Formula, Symmetry, Case, Theory, Remark, Result
W2Fe3Si, P63/mmc, spins 120° order, DFT-LDA, -, net magnetization 0.00 μB per atom
Pnma BeAl2O4(101) on Pnma Sr2Sn(100), -, -, r²SCAN+rVV10 with HSE06 band edges, -, valence band offset (BeAl2O4 relative to Sr2Sn) -5.06 eV; conduction band offset (BeAl2O4 relative to Sr2Sn) 2.82 eV
V3TiC2Ge2, P3m1, -, PET-OMat-S (machine-learned potential), -, bulk modulus B0 173 GPa
ZrGeC2, P3m1, on the lattice of ZrSiC2, r²SCAN, -, average nearest-neighbor distance ⟨dNN⟩ 1.991 angstrom; average Ge-site bond length (4 nearest neighbors) 2.000 angstrom
manganese chromium sulfide MnCrS4, P2/m, -, r²SCAN+rVV10, -, mean imaginary part of the interband dielectric function from 800 to 2500 nm 14
Au2InBi2, P21/m, +0.8% biaxial strain in the (100) plane, SevenNet-0 (machine-learned potential), doubtful: it relaxed to a cell whose proportions differ from the given one's by over 8%, volume 27.0 Å^3/atom
strontium gold oxide SrAuO2, C2/m, -, r²SCAN with spin–orbit coupling, -, valence-band spin splitting 0.00 meV; VB spin-splitting coefficient α 0.00 eV Å; spin splitting ΔCB 0.00 meV; conduction band spin splitting parameter αc 0.00 eV Å
EuGaSn intermetallic, P63/mmc, -, r²SCAN, -, elastic shear modulus 32.5 GPa; elastic modulus (E) 79.0 GPa; Poisson's ratio ν 0.22; ρ_calc 7.04 g cm⁻³; bulk modulus (K) 44.2 GPa; universal anisotropy 0.71
C13H8ClCuN5O, P21/m, -, HSE, -, calculated electronic band gap 3.43 eV
LuSCl, Pmmn, -, r²SCAN+rVV10, -, E_hull 0.0 meV atom⁻¹; cohesive energy 5.47 eV atom⁻¹; ρ_calc 5.35 g cm⁻³
NiSnSe4, Imma, -, HSE, -, calculated Eg (direct) 0.18 eV; calculated Eg^SOC 0.06 eV; calculated lowest direct bandgap including spin-orbit interaction 0.19 eV
MgZnGeO4, P4122, -, r²SCAN, without LO-TO splitting, top zone-centre optical mode 730 1/cm
hafnium germanate, Cmmm, -, HSE, -, calculated electronic band gap 3.39 eV
calcium rhenium silicide CaRe4Si2, Cmmm, -, r²SCAN, -, heat of formation -0.30 eV atom⁻¹
Lu3O2F5, Pnma, -, r²SCAN, -, electron effective mass along c 0.50 m_0; electron effective mass along a 0.53 m_0; electron mass parallel to the b-axis 0.53 m_0
β-strontium orthosilicate, P21/c, "V_O, reduced coordinates (0.15, 0.68, 0.64), position 4e", r²SCAN with HSE06 band edges, further charges may be stable, ε(+2/0) − Ev 3.47 eV; Ec − ε(+2/0) 2.86 eV